DFT results

Crystal; Space group; Functional; Remark; Result
BeSO₄; I4̄; DFT (r2SCAN); -; "frequency of the most intense Raman mode 1075 cm-1; percent area of the most intense Raman band 48; Raman scattering efficiency S of the strongest mode 62 ×10⁻⁹ per cm per sr; total Raman scattering efficiency S 130 ×10⁻⁹ per cm per sr; mean optical dielectric constant 2.34"
Y₂CaSe₃; Immm; DFT (r2SCAN); -; "mean atoms-in-molecules (AIM) charge on Ca 1.41 e; mean atoms-in-molecules (AIM) charge on Y 1.72 e; mean atoms-in-molecules (AIM) charge on Se -1.62 e"
Pd4InAl3; R3; DFT (r2SCAN); -; "Pd 4d PDOS at EF (states/eV/Pd atom) 0.15; In 5s PDOS at EF (states/eV/In atom) 0.062; In 5p PDOS at EF (states/eV/In atom) 0.27; Al 3p PDOS at EF (states/eV/Al atom) 0.28"
MnBiAgCl₆; P3̄1c; r²SCAN+U+rVV10; -; ΔEf -1.18 eV/atom
HfCuTlSe₃; Cmcm; r²SCAN + SOC; The undoped crystal's own electrons and holes change the coefficient by 10 μV/K or more up to 10¹⁸ per cm³ at 600 K and up to 10¹⁹ at 900 K, and the second set's often at heavier doping and lower temperature too. Those values hang on the gap, and on giving electrons and holes the same relaxation time. r2SCAN usually makes a gap too narrow. HSE06 gives these bands a gap of 1.19 eV; "intrinsic Seebeck coefficient at 600 K with DOS scattering 325 μV/K; intrinsic Seebeck coefficient at 900 K with DOS scattering 252 μV/K"
layered perovskite NiRb₂F₄; -; r²SCAN+U; -; "root-mean-square displacement of Rb along one axis at 0 K 0.048 Å; root-mean-square displacement of Ni along one axis at 0 K 0.041 Å; root-mean-square displacement of F along one axis at 0 K 0.065 Å"
Al₄Pd₅Ti; P4/mmm; DFT (r2SCAN); -; largest local spin moment inside an integration sphere 0.76 μB
UO₈I₂; P2₁/c; r²SCAN + SOC; -; r²SCAN energy gap with spin-orbit interaction 2.28 eV
Zr₅Si₂Bi; I4/mcm; DFT (r2SCAN); -; "spectral reflectance R(λ) at 450 nm 43 %; spectral reflectance R(λ) at 550 nm 46 %; spectral reflectance R(λ) at 633 nm 46 %; spectral reflectance R(λ) at 650 nm 46 %"
IrRh5Co4; Cmmm; DFT (PBEsol); not the ground state; "crystallographic density Dx 12.69 g/cm^3; mean distance to the closest neighbouring atom 2.549 Å; unit cell dimension a 3.712 Å; b 17.91 Å; lattice parameter c 3.712 Å; average distance between Rh and its 12 nearest neighbours 2.611 Å"
Ca3Li2Zn2P4; P-3m1; HISS; -; theoretical bandgap 1.92 eV
NiSr₂Ge₃; Pmm2; DFT (r2SCAN); -; mean imaginary dielectric constant ε₂ due to interband transitions at wavelengths of 800 to 2500 nm 15